Computed values

At the HISS level, a Ba4In2O(001) slab (I4_1/amd, tetragonal) (15.2 Å thick film) shows a calculated E_g of 0.0 eV.
According to r²SCAN with HSE06 band edges, zinc substituting for silicon (Zn_Si) in β-Si3N4 (remark: further charges may be stable) has an E_ZPL (electron capture, initial charge -1) of 4.04 eV, a Franck-Condon shift d_FC for capture of an electron by a center of charge -1 of 0.75 eV, an average phonon energy for electron capture in charge state -1 of 95 meV, a lower limit of the Huang-Rhys parameter for electron capture at q = -1 of 7.9, a classical energy barrier to non-radiative electron capture by the defect in charge state -1 of 3.61 eV and a vertical emission energy for radiative electron capture by the -1 state of 3.29 eV.
According to r²SCAN+D3(BJ), C10H6Tl2F4N4 (C2/m, monoclinic) (under 1 GPa) has a maximum distance from N to its first-shell neighbors of 1.357 Å and a volume change of -6.170 %.
At the r²SCAN level, In3Se2S2 (R-3m, rhombohedral) shows a V/N of 28 A^3/atom.
At the r²SCAN level, Ca2Ag3AsO6 (C2/m, monoclinic) shows a single-crystal elastic constant C46 of -0.5 GPa.
According to r²SCAN+rVV10, MgCd3Te4 (I-42m) (at 300 K) has a frequency ω at which the normalized cumulative κ_L reaches 50% of 22 cm^-1 and a frequency ω at which the normalized cumulative κ_L reaches 90% of 52 cm^-1.
At the PBEsol+DMFT level, HfNiAuAl (P-3m1, trigonal) shows a largest paramagnetic-state d-shell local moment at long times of 0.062 Bohr magnetons and a maximum short-time (τ = 0) d-shell moment of 1.021 Bohr magnetons.
At the WC level, a tetragonal CsAuBr3 perovskite(100) slab (3.8 Å thick film) (remark: doubtful: it includes the strain energy of another functional's geometry) shows a surface energy γ of 0.2 J m-2.
At the r²SCAN level, ordered Zr0.25Ti0.75Zn (P4/mmm, tetragonal) shows a V/N of 16 A^3/atom.
At the r²SCAN level, perovskite SrIrO3 (Pnma) shows an elastic compliance S11 at 0 K of 8.85 1/TPa, an elastic compliance S22 at 0 K of 4.61 1/TPa, an elastic compliance S33 at 0 K of 7.95 1/TPa, an elastic compliance S12 at 0 K of -1.55 1/TPa, an elastic compliance S13 at 0 K of -5.08 1/TPa and an elastic compliance S23 at 0 K of -1.37 1/TPa.
At the r²SCAN level, TiFeRh4Zn2 (P4/mmm, tetragonal) shows a DOS at the Fermi level of 0.18 per eV per atom.
At the r²SCAN+rVV10 level, a phosphorus substitutional (P_C) in rhombohedral graphite (C) (1 of 64 replaced) (remark: doubtful: the moment doesn't fit the electron count, so bands are partly filled on this k-mesh) shows a M_tot per cell of 0.556 Bohr magnetons and a largest atomic spin magnetic moment of 0.033 Bohr magnetons.
According to r²SCAN, BaC2O2N2 (R-3c, rhombohedral) has a self-trapped hole level depth of 2.20 eV and an energy gain upon hole self-trapping of 0.91 eV.
At the r²SCAN with HSE06 band edges level, the nitrogen self-interstitial (N_i) in Al11O15N (P1, triclinic) (remark: further charges may be stable) shows a (0/+1) CTL above the VBM of 2.66 eV and a (0/+1) CTL below the CBM of 3.30 eV.
According to r²SCAN with HSE06 band edges, a selenium-site vacancy (V_Se) in Cu2AlBSe4 (I-4, tetragonal) has an emission FWHM at 300 K for electron capture in charge state 0 of 0.27 eV.
According to r²SCAN, KTlBaF6 (P-31c, trigonal) has an electric field gradient (EFG) V_zz at barium nuclei of 4.05 ×10²¹ V/m², a Ba quadrupolar asymmetry parameter η_Q of 0.00, a modulus of the barium nuclear quadrupole coupling e²Qq/h of 23.1 MHz, a max. NQR freq. (Ba) of 11.6 MHz, an electric field gradient (EFG) V_zz at fluorine nuclei of 9.47 ×10²¹ V/m² and a F quadrupolar asymmetry parameter η_Q of 0.10.
According to r²SCAN with HSE06 band edges, bromine substituting for sulfur (Br_S) in Cu3PS4 (Pmn2_1, orthorhombic) (Wyckoff site 4b, x = 0.24, y = 0.67, z = 0.62, growth conditions minimizing the defect formation energy) has a formation energy at the VBM for charge state +1 of 0.77 eV and a formation energy at the VBM for charge state -1 of 2.77 eV.
At the r²SCAN+D3(BJ) level, a two-dimensional crystal of ScSbSe2Te (Cm, monoclinic) (1 ML) (remark: doubtful) shows a CBM depth below vacuum of 3.8 eV.
According to r²SCAN with HSE06 band edges, niobium substituting for tungsten (Nb_W) in Sr3WN4 (Pmn2_1, orthorhombic) has a (−1/0) CTL above the VBM of 0.83 eV and a (−1/0) CTL below the CBM of 2.29 eV.
According to r²SCAN, La3Rh2Ga4 (C2/m) has a ρλ along the worst axis of 27.2 ×10⁻¹⁶ Ω m².
According to r²SCAN, Sc3RuAu2 (P4/mmm, tetragonal) has a N(E_F) with SOC of 0.49 per eV per atom.
According to r²SCAN with HSE06 band edges, magnesium substituting for copper (Mg_Cu) in Cu2HfTe2Se (C2/m, monoclinic) (4i site, fractional coordinates 0.05, 0, 0.16, growth regime where this defect forms most readily) has a formation energy for E_F in the middle of the band gap of 1.27 eV.
According to r²SCAN+U, Sr2CrWO6 (P21/c) has a valence-band effective DOS at 300 K of 1.5e+20 cm⁻³, a spacing between the uppermost valence band and the next one of like spin of 0.00 eV and an absolute energy difference between the majority- and minority-spin VBMs of 1.24 eV.
At the rSCAN level, BaSr2Tl3Sn3H3 (R3, rhombohedral) (remark: doubtful: the gap is so narrow that the bands may be crossed or inverted) shows a calculated minimum direct band gap of 0.075 eV.